## rhombohedral PdAu2Zn2 (R-3m, #166)
PBEsol+SOC results
electron–phonon coupling constant λ: 0.28
Σλ_ν/λ for the three lowest phonon branches (ν = 1–3): 55 %
superconducting Tc: 0.00 K
superconducting Tc from anisotropic theory: 0.00 K
Sommerfeld constant γ including the electron-phonon factor (1 + λ): 3.1 mJ/(K² mol of formula units)
total DOS at the Fermi level (both spins): 0.21 per eV per atom

## monoclinic Sr2ZnSbN (P21/m, #11), 600 K
r2SCAN+rVV10 results
cutoff frequency for 50% of the phonon heat transport: 49 cm-1
cutoff frequency for 90% of the phonon heat transport: 103 cm-1

## orthorhombic Cd4HgS3Se2 (Imm2, #44)
r2SCAN0 results
calculated minimum direct energy gap: 2.257 eV

## tetragonal Sc2Co2AgZn5 (P4/mbm, #127)
r2SCAN meta-GGA results
electric field gradient Vzz at Sc: -4.35 ×10²¹ V/m²
ηQ(Sc): 0.36
Sc quadrupolar coupling constant CQ (absolute value): 23.2 MHz
highest Sc NQR frequency: 4.90 MHz
electric field gradient Vzz at Co: 2.30 ×10²¹ V/m²
ηQ(Co): 0.08

## Ge33S11Sb26Te30 glass
r2SCAN+rVV10 results
remark: a learned potential made the glass
density: 5.41 g cm⁻³

## monoclinic C2H8Cl2CuN4(001) surface (C2/c, #15), terminated by NCl over Cu, from the bulk band edges
r2SCAN+rVV10 results
conduction band minimum below the vacuum level: 5.05 eV

## tetragonal Sc6ZrIn (P4/mmm, #123)
r2SCAN meta-GGA results
remark: metallic, and in good metals electrons carry most of the heat
ratio of bulk to shear moduli (K/G): 1.78
longitudinal sound velocity: 5.18 km/s
transverse sound velocity: 2.93 km/s
mean sound velocity vm: 3.26 km/s
Debye temperature TD: 337 K
minimum lattice thermal conductivity κ_min: 0.74 W/m·K

## 1:2 ordered perovskite Ba3MgTa2O9, based on the r2SCAN crystal structure
HSE06 hybrid DFT results
calculated direct band gap: 5.07 eV

## amorphous Zn0.9Hf0.1O1.1 on Ge
dielectric-dependent PBE0 results
remark: a learned potential made the glass; this method failed its lab check
calculated insulator bandgap Eg: 3.379 eV

## triclinic YAg7F12 (P-1, #2)
r2SCAN meta-GGA results
average Bader volume of Ag: 18.2 Å^3
average Bader volume of Y: 12.4 Å^3
average Bader volume of F: 14.0 Å^3

## SiB3 (Imma), P on Si's site, site 8i at 0.23 0.25 0.56, in the growth that favours it most
r2SCAN with HSE06 band edges results
remark: further charges may be stable
formation energy at the VBM for charge state +1: 0.15 eV
formation energy at the VBM for charge state 0: 1.74 eV

## monoclinic ScVWO7 (P21/c, #14)
r2SCAN+rVV10 results
density: 5.23 g cm⁻³
E_hull (compound itself excluded from the hull): 34 meV atom⁻¹
energy of cohesion: 6.56 eV/atom

## monoclinic SrCaPb2Br8 (P2/m, #10)
r2SCAN+rVV10 results
electric field gradient Vzz at Sr: 2.01 ×10²¹ V/m²
ηQ(Sr): 0.92
Sr quadrupolar coupling constant CQ (absolute value): 14.8 MHz
highest Sr NQR frequency: 2.29 MHz
electric field gradient Vzz at Ca: -0.52 ×10²¹ V/m²
ηQ(Ca): 0.88

## orthorhombic Cu5NiGa2S8 (Imm2, #44)
r2SCAN meta-GGA results
bulk modulus B: 86 GPa

## Ag(110) [Fm-3m] on top of CdSe(110) [F-43m], lattice match 3
r2SCAN+rVV10 results
shortest film–substrate distance: 2.53 Å
interface dipole Δ: -0.705 eV

## Na4Cr3VO8 (R-3m)
r2SCAN+U results
minimum Cr–O interatomic distance: 2.02 Å
minimum V–O interatomic distance: 2.04 Å
minimum Na–O interatomic distance: 2.34 Å